{"compound": "monoclinic Ga2AlTe3", "space_group": "C2/m", "method": "HSE06", "theoretical bandgap in the monolayer limit [eV]": 2.27}